Simulation summary

[DFT-r2SCAN] monoclinic Ca2Pt2In3Sn (space group Cm): principal component of the electric field gradient at the tin site = 11.8 ×10²¹ V/m², EFG asymmetry parameter η at the Sn site = 0.28
[DFT-PBEsol] rhombohedral Mg2Pb3S5 (space group R-3m), -2% [1-100] uniaxial strain: elastic strain energy = 1.980 meV/atom, σ_uniaxial (tensile > 0) = -1.415 GPa